{"formula": "La2Ni4Ga3Ge", "sg": "P-4m2", "xc": "r2SCAN meta-GGA", "electron occupation of the 5d subshell per lanthanum atom": 2.2, "La 5d-band center vs. EF (occupied states) [eV]": -2.72, "electron occupation of the 4f subshell per lanthanum atom": 0.2, "La 4f-band center vs. EF (occupied states) [eV]": -1.71, "electron occupation of the 3d subshell per nickel atom": 8.9, "Ni 3d-band center vs. EF (occupied states) [eV]": -1.87}
{"formula": "Co3Ir2Nb3", "sg": "Pmmm, no. 47", "xc": "r2SCAN meta-GGA", "electron occupation of the 4d subshell per niobium atom": 4.3, "Nb 4d-band center vs. EF (occupied states) [eV]": -3.03, "electron occupation of the 3d subshell per cobalt atom": 7.8, "Co 3d-band center vs. EF (occupied states) [eV]": -2.19, "electron occupation of the 5d subshell per iridium atom": 7.9, "Ir 5d-band center vs. EF (occupied states) [eV]": -3.62}
{"formula": "Ir2MgTa", "sg": "Pmmm, no. 47", "xc": "r2SCAN meta-GGA", "electron occupation of the 5d subshell per tantalum atom": 3.9, "Ta 5d-band center vs. EF (occupied states) [eV]": -3.93, "electron occupation of the 5d subshell per iridium atom": 8.1, "Ir 5d-band center vs. EF (occupied states) [eV]": -3.45}
{"formula": "CuPdPtTa", "sg": "I-4m2, no. 119", "xc": "r2SCAN meta-GGA", "electron occupation of the 5d subshell per tantalum atom": 3.9, "Ta 5d-band center vs. EF (occupied states) [eV]": -3.64, "electron occupation of the 4d subshell per palladium atom": 9.2, "Pd 4d-band center vs. EF (occupied states) [eV]": -4.40, "electron occupation of the 5d subshell per platinum atom": 8.9, "Pt 5d-band center vs. EF (occupied states) [eV]": -4.59}
{"formula": "Sc3Zr5", "sg": "Pmm2, no. 25", "xc": "r2SCAN meta-GGA", "electron occupation of the 3d subshell per scandium atom": 1.8, "Sc 3d-band center vs. EF (occupied states) [eV]": -0.95, "electron occupation of the 4d subshell per zirconium atom": 3.1, "Zr 4d-band center vs. EF (occupied states) [eV]": -1.34}
{"formula": "C12H12N4O7", "sg": "P2_1, no. 4", "xc": "r²SCAN+rVV10", "electron occupation of the 2p subshell per nitrogen atom": 2.6, "normalized first moment of the occupied N 2p projected density of states about the VBM [eV]": -6.96}
{"formula": "BiZn2VO6", "sg": "P-1", "xc": "r2SCAN meta-GGA", "electron occupation of the 3d subshell per vanadium atom": 2.9, "normalized first moment of the occupied V 3d projected density of states about the VBM [eV]": -3.62, "electron occupation of the 2p subshell per oxygen atom": 5.0, "normalized first moment of the occupied O 2p projected density of states about the VBM [eV]": -2.65}
{"formula": "La4Ge2Te", "sg": "I-42d", "xc": "r2SCAN meta-GGA", "electron occupation of the 4p subshell per germanium atom": 3.0, "Ge 4p-band center vs. EF (occupied states) [eV]": -1.64, "electron occupation of the 5s subshell per tellurium atom": 1.6, "Te 5s-band center vs. EF (occupied states) [eV]": -12.08, "electron occupation of the 5p subshell per tellurium atom": 4.3, "Te 5p-band center vs. EF (occupied states) [eV]": -3.98}